Calculated properties

Task: estimate the r2SCAN result for MgCdF4 [I41md].
Answer: conventional cell volume 311.9 Å³ and number of formula units Z 4

Task: estimate the r2SCAN result for Cu2HgSiTe3S [Cm].
Answer: conventional cell volume (Z = 2) 410.7 Å³

Task: estimate the CHGNet 0.3.0 (machine-learned potential) result for Ag2PrSi2 [I4/mmm, tetragonal].
Answer: conventional cell volume 196.8 Å³ and number of formula units Z 2

Q: What does r2SCAN give for Fe3Sr3O8 [Pmmm, orthorhombic]?
A: The conventional cell volume is 171.4 Å³ and the number of atoms in the cell is 14.

Q: What does LDA give for Cd2Co5Fe [I4/mmm, tetragonal]?
A: The conventional cell volume is 194.2 Å³ and the number of formula units Z is 2.

Task: estimate the r2SCAN result for LaCuGaAl [R3m].
Answer: conventional cell volume (hexagonal axes, 12 atoms) 253.6 Å³

Q: What does r2SCAN give for Ga2In2S5Se [C2, monoclinic]?
A: The conventional cell volume is 415.8 Å³, the number of formula units Z is 2 and the volume per atom is 20.79 Å³.

Q: What does r2SCAN give for Hf4Zr2Ti2N9 [Immm]?
A: The conventional cell volume (Z = 2) is 401.9 Å³ and the volume per atom is 11.82 Å³.

Task: estimate the r2SCAN+rVV10 result for spinel Zr2CuS4.
Answer: conventional cell volume (Z = 8) 1114 Å³

Q: What does HSE06 give for Ga4AlP4As [I-4m2]?
A: The conventional cell volume is 418.2 Å³ and the number of atoms in the cell is 20.

Task: estimate the r2SCAN result for Pt4RhFe [P-1, triclinic].
Answer: conventional cell volume 177.1 Å³ and number of atoms in the cell 12

Task: estimate the PBEsol result for silver.
Answer: conventional cell volume (4 atoms) 66.55 Å³ and volume per atom 16.64 Å³

Q: What does r2SCAN+rVV10 give for Co3Bi [P4/nmm]?
A: The conventional cell volume (Z = 2) is 129.8 Å³ and the volume per atom is 16.22 Å³.

Task: estimate the LDA result for calcium bromide chloride [Cmmm, orthorhombic].
Answer: conventional cell volume (Z = 4) 342.8 Å³

Q: What does PBE+D3(BJ) give for hafnium ditelluride [P-3m1, trigonal] (remark: doubtful)?
A: The conventional cell volume is 85.66 Å³ and the number of formula units Z is 1.

Q: What does vdW-DF3-opt2 give for AgBr2 [C2/m, monoclinic]?
A: The conventional cell volume is 163.9 Å³ and the number of formula units Z is 2.

Q: What does PET-MAD-S 1.6 (machine-learned potential) give for Sn5S3Se2 [R-3m]?
A: The conventional cell volume (hexagonal axes) is 773.4 Å³ and the number of formula units Z is 3.

Q: What does r2SCAN+rVV10 give for TlPF6 [R-3m]?
A: The conventional cell volume (hexagonal axes, Z = 3) is 341.3 Å³.

Q: What does r2SCAN+U give for WMnCl5 [C222_1, orthorhombic]?
A: The conventional cell volume (Z = 4) is 769.4 Å³ and the volume per atom is 27.48 Å³.

Task: estimate the PET-OMat-S (machine-learned potential) result for PbSi7C4Ge4 [P3m1, trigonal].
Answer: conventional cell volume (16 atoms) 254.2 Å³ and volume per atom 15.89 Å³

Q: What does PBEsol give for GaNi2Sc [Fm-3m, cubic]?
A: The conventional cell volume is 211.5 Å³ and the number of atoms in the cell is 16.

Q: What does MACE-MPA-0 (machine-learned potential) give for Pd2Co5W [Fmmm, orthorhombic]?
A: The conventional cell volume (32 atoms) is 402.8 Å³ and the volume per atom is 12.59 Å³.

Q: What does r2SCAN give for PbCs2PBr [Cmmm, orthorhombic]?
A: The conventional cell volume (Z = 2) is 435.9 Å³.

Task: estimate the PBEsol result for PdMo2Hf3 [P4/mmm, tetragonal].
Answer: conventional cell volume 106.1 Å³ and number of formula units Z 1

Task: estimate the r2SCAN result for Ti2CaBaO6 [P4/mmm, tetragonal].
Answer: conventional cell volume 121.2 Å³ and number of formula units Z 1

Task: estimate the PBE result for rock-salt ScN [Fm-3m].
Answer: conventional cell volume (8 atoms) 92.21 Å³ and volume per atom 11.53 Å³

Q: What does r2SCAN+rVV10 give for SrLa3Sb2 [P4/nmm]?
A: The conventional cell volume is 402.0 Å³ and the number of formula units Z is 2.

Task: estimate the r2SCAN+rVV10 result for SnFeW [F-43m, cubic].
Answer: conventional cell volume (Z = 4) 197.9 Å³ and volume per atom 16.49 Å³

Q: What does r2SCAN give for SrCaTi4O10 [P1]?
A: The conventional cell volume is 208.3 Å³ and the number of formula units Z is 1.

Task: estimate the PBEsol result for Mn4KAs3 [P4/mmm, tetragonal].
Answer: conventional cell volume (Z = 1) 141.5 Å³

Q: What does r2SCAN give for V2Co3 [I4/mmm]?
A: The conventional cell volume (Z = 2) is 114.3 Å³.

Q: What does r2SCAN+rVV10 give for GdLiTe2 [R-3m, rhombohedral]?
A: The conventional cell volume (hexagonal axes) is 346.4 Å³ and the number of atoms in the cell is 12.